| crystal | symmetry | system | method | result |
|---|---|---|---|---|
| Cs2NaRuF6 | Fm-3m | - | DFT (r2SCAN) | average Bader charge of Cs 0.92 e; average Bader charge of Na 0.92 e; average Bader charge of Ru 1.77 e; average Bader charge of F -0.75 e |
| Zr2YLi2N4 | R-3m, rhombohedral | spin-orbit: if heavy | DFT (r2SCAN) | electrical resistivity of a square nanowire 8 nm wide at 300 K (r2SCAN, with any SOC correction) 38.6 μΩ cm |
| IrCo5 | Cmmm, orthorhombic | - | DFT (r2SCAN) | ħω_p 6.34 eV; RMS Fermi velocity 4.79 ×10⁵ m/s; ρ_0 × λ 6.78 ×10⁻¹⁶ Ω m²; minimum plasma frequency 6.06 eV; ω_p,max 6.51 eV; ρλ product along the best axis 6.30 ×10⁻¹⁶ Ω m² |
| CuAu6Sn | P4/mmm | - | DFT (r2SCAN) | rigidity modulus 7.0 GPa; E-modulus 20.6 GPa; Poisson's ratio 0.47; mass density 16.1 g cm⁻³; K 129 GPa; universal anisotropy factor A_U 0.38 |
| PtSSe | Pm, monoclinic | 2D sheet, 2 ML | rVV10 | cleavage energy E_cl 0.52 J m⁻² |
| Ni4UP2 | P42/mnm, tetragonal | - | hybrid DFT (HSE06) | calculated energy band gap 0.00 eV |
| Zn4Cd2S2TeSe3 | Cm, monoclinic | uniaxial [001] strain of +1% | DFT (r2SCAN) | CBM effective mass 0.13 m_e |
| MgZn2-type Re2Er | - | - | DFT (r2SCAN) | color coordinate L* 83; CIE 1976 a* coordinate 2; b* 5 |